Simulation summary

According to full matrix elements in PBEsol, on HSE06's bands, cubic Cd4OS3 in P-43m, No. 215 has a full-matrix-element electron mobility of 660 cm²/Vs and a mobility of holes computed using the full matrix elements of 24 cm²/Vs. At the full matrix elements in PBEsol, on HSE06's bands level, CuPN2 in I-42d shows a full-matrix-element electron mobility of 710 cm²/Vs.